{"compound": "HgCdSe2", "space_group": "Cm", "system": "on the lattice of HgCdS2", "method": "r2SCAN0", "calculated minimum direct band gap [eV]": 1.837}
{"compound": "Sc4PtAg2In", "space_group": "R-3m", "method": "DFT (r2SCAN)", "L* value": 72, "CIELAB a*": -1, "CIELAB yellow-blue coordinate b*": 5, "chroma C*": 5}
{"compound": "BaLaBi₂Se₆", "space_group": "P2₁/c", "method": "r2SCAN+rVV10", "average Bader volume of Ba [Å^3]": 27.2, "average Bader volume of La [Å^3]": 21.3, "average Bader volume of Bi [Å^3]": 24.4, "average Bader volume of Se [Å^3]": 31.5}
{"compound": "Gd₂Si₂O₇", "space_group": "P2₁/c", "system": "600 K", "method": "DFT (r2SCAN)", "phononic part of the thermal conductivity [W/m-K]": 2.3, "isotopically pure κ_ph [W/m-K]": 2.3, "κ_L at 100 nm grain size [W/m-K]": 2.0, "lattice thermal diffusivity [mm²/s]": 0.84, "volumetric heat capacity at constant volume [MJ/(m³ K)]": 2.76, "anharmonic phonon line width in % of frequency (heat-capacity-weighted average)": 5.1}
{"compound": "PtNi₅", "space_group": "P-62m", "method": "SevenNet-0 (machine-learned potential)", "K_0 [GPa]": 221}
{"compound": "CdPo", "space_group": "F-43m", "method": "r2SCAN+rVV10+SOC", "calculated energy gap [eV]": 0.00}
{"compound": "Sr₂CaWO₆", "space_group": "I4/m", "method": "DFT (r2SCAN)", "ΔH_f [eV/atom]": -3.04}
{"compound": "GdAlO₃(100) on a BaSnO₃(110) substrate", "method": "r2SCAN+rVV10", "separation work [J/m^2]": 2.02, "shortest interfacial contact distance [Å]": 1.84, "interface dipole barrier [eV]": 0.58}
{"compound": "PdTe(10-10) on a CrN(100) substrate", "method": "r2SCAN+rVV10", "remark": "this method failed a lab check: work of separation", "separation work [J/m^2]": 0.78}
{"compound": "NbRhPtCu", "space_group": "I-4m2", "method": "hybrid DFT (HSE06)", "density of states within about 0.2 eV of the Fermi energy [states/eV per atom]": 0.347, "average Fermi velocity [10⁵ m/s]": 6.852}
{"compound": "alpha-Al₂O₃", "system": "substitutional N impurity at the O site next to a vacant O site (N_{O}–Va_{O})", "method": "PBE0", "binding energy ((N_{O}–Va_{O})[4+] formed from N_{O}[2+] + Va_{O}[2+], isolated defects minus complex) [eV]": -0.21, "binding energy ((N_{O}–Va_{O})[3+] formed from N_{O}[+] + Va_{O}[2+], isolated defects minus complex) [eV]": 0.18, "binding energy ((N_{O}–Va_{O})[2+] formed from N_{O}[0] + Va_{O}[2+], isolated defects minus complex) [eV]": 0.43, "binding energy ((N_{O}–Va_{O})[+] formed from N_{O}[-] + Va_{O}[2+], isolated defects minus complex) [eV]": 1.47, "binding energy ((N_{O}–Va_{O})[0] formed from N_{O}[-] + Va_{O}[+], isolated defects minus complex) [eV]": 0.84, "binding energy ((N_{O}–Va_{O})[-] formed from N_{O}[-] + Va_{O}[0], isolated defects minus complex) [eV]": 0.24}
{"compound": "CoPTe", "space_group": "Pmn2₁", "method": "DFT (r2SCAN)", "EFG tensor eigenvalue V_zz for Te [×10²¹ V/m²]": 21.4, "Te-site field-gradient asymmetry parameter": 0.76}
{"compound": "PuTcF₇", "space_group": "P2₁", "method": "r2SCAN+U", "site-projected magnetic moment of Pu [μ_B]": 4.36, "site-projected magnetic moment of Tc [μ_B]": -1.69}
{"compound": "Cs₂Ga₂Sb₂O₇", "space_group": "P-3m1", "method": "DFT (r2SCAN)", "E above hull [meV/atom]": 0.0, "E_coh per atom [eV/atom]": 4.31, "crystal density [g/cm3]": 4.74, "formation energy per atom including spin-orbit coupling [eV/atom]": -1.842}
{"compound": "Ti₃Bi", "space_group": "P2₁/m", "method": "DFT (r2SCAN)", "ω_p [eV]": 1.84, "√⟨v_F²⟩ [×10⁵ m/s]": 1.52, "ρ·λ [×10⁻¹⁶ Ω m²]": 23.5, "smallest principal plasma frequency [eV]": 1.51, "Drude plasma energy (maximum over directions) [eV]": 2.07, "best-axis ρλ [×10⁻¹⁶ Ω m²]": 18.5}
{"compound": "BaAuIn5", "space_group": "P4/mmm", "method": "DFT (PBEsol)", "crystal density [g/cm3]": 8.137, "average nearest-neighbor distance [Å]": 3.028, "lattice parameter along the a axis [Å]": 4.893, "c-axis length [Å]": 7.744, "average Au-site bond length (8 nearest neighbors) [Å]": 2.885}
{"compound": "Pd₈SiS", "space_group": "P-4", "method": "DFT (PBEsol)", "rigidity modulus [GPa]": 42, "Young's modulus E [GPa]": 117}
{"compound": "Pt₅Zn", "space_group": "Cmmm", "method": "MACE-MPA-0 (machine-learned potential)", "ΔH_f [eV/atom]": -0.23}
{"compound": "BaZnGeSe₄", "space_group": "Ama2", "observed": "density 4.897 g/cm³ (orthorhombic, from X-ray cell)", "method": "DFT (r2SCAN)", "crystal density [g/cm3]": 4.78, "decomposition energy ΔE_d (compound minus competing phases) [meV/atom]": -8, "E_coh per atom [eV/atom]": 3.62}
{"compound": "DyH₂(111) on a tetragonal HfO₂(101) substrate", "method": "r2SCAN+rVV10", "shortest interfacial contact distance [Å]": 2.09, "interface dipole barrier [eV]": -0.505}
{"compound": "Ba₆ZrS₈", "space_group": "Fm-3m", "method": "HSE06+BSE", "exciton binding energy (lowest direct state) [eV]": 0.543, "lowest bright exciton energy [eV]": 2.703, "real part of the complex refractive index at 589 nm with excitonic effects": 2.418}
{"compound": "LaMgAg₂", "space_group": "Amm2", "method": "DFT (r2SCAN)", "La 5d orbital occupancy per atom": 2.5, "occupied La 5d band center relative to the Fermi level [eV]": -1.90, "La 4f orbital occupancy per atom": 0.2, "occupied La 4f band center relative to the Fermi level [eV]": -1.93, "Ag 4d orbital occupancy per atom": 9.8, "occupied Ag 4d band center relative to the Fermi level [eV]": -5.27}
{"compound": "BaCaTe₄", "space_group": "P4/nbm", "system": "substitutional Se impurity at the Te site (Se_{Te}), in the growth regime where the defect forms most readily", "method": "r2SCAN+rVV10 with HSE06 band edges", "ΔE_f(q = 0) with the Fermi energy at the VBM [eV]": 0.56, "ΔE_f(q = -1) with the Fermi energy at the VBM [eV]": 1.28, "ΔE_f(q = -2) with the Fermi energy at the VBM [eV]": 2.18}
{"compound": "ZrNiPdAl5", "space_group": "I4mm", "method": "DFT (r2SCAN)", "real part ε_1 of the complex permittivity for 633 nm light": 2.6, "optical dielectric constant (imaginary part, 633 nm)": 24}
{"compound": "Ta(110) on a WSi₂(001) substrate, fit 2", "method": "r2SCAN+rVV10", "separation work [J/m^2]": 4.69, "shortest interfacial contact distance [Å]": 2.40, "work function difference (Ta minus WSi₂) [eV]": 0.348}
{"compound": "T′-La2CuO4", "space_group": "I4/mmm", "method": "r2SCAN, with independent particles", "film k at 193 nm": 0.97, "film refractive index at 193 nm": 2.35, "thickness needed to block 193 nm light to OD 3 [nm]": 107}
{"compound": "CsAlF₄", "space_group": "P-62m", "system": "300 K", "method": "DFT (r2SCAN)", "intragrain lattice thermal conductivity along a for a grain size of 100 nm [W/m-K]": 0.51, "lattice thermal conductivity κ_L of an individual 100 nm crystallite along the b axis [W/m-K]": 0.51, "intragrain lattice thermal conductivity along c for a grain size of 100 nm [W/m-K]": 4.0}
{"compound": "Mg₄ZnS₂Se₃", "space_group": "Imm2", "system": "biaxially strained by -0.75% in the (001) plane", "method": "DFT (r2SCAN)", "maximum distance from Se to its first-shell neighbors [Å]": 2.571, "strain component in the direction normal to (001) [%]": 0.996}
{"compound": "Sc₃Zr₃CuTe₂", "space_group": "P-62m", "method": "DFT (r2SCAN)", "average Bader volume of Sc [Å^3]": 13.6, "average Bader volume of Zr [Å^3]": 21.3, "average Bader volume of Cu [Å^3]": 24.0, "average Bader volume of Te [Å^3]": 34.6}
{"compound": "ReMoAu₁₀", "space_group": "Imm2", "method": "hybrid DFT (HSE06)", "density of states within about 0.4 eV of the Fermi energy [states/eV per atom]": 0.392, "spin polarisation in the vicinity of the Fermi level [%]": -1.63, "max. atomic spin moment m_s [μ_B]": 2.691}
{"compound": "HfSe₃", "space_group": "P2₁/m", "system": "substitutional Sb impurity at the Se site (Sb_{Se}), Wyckoff 2e, x = 0.61, y = 0.25, z = 0.83", "method": "DD-RSH-CAM", "trap level E_t − E_v (-/0) [eV]": 0.72, "trap depth E_c − E_t (-/0) [eV]": 0.30}
{"compound": "Ba₂NdCu₃O₆", "space_group": "P4/mmm", "method": "hybrid DFT (HSE06)", "remark": "4f levels left out", "calculated min. direct gap [eV]": 2.80}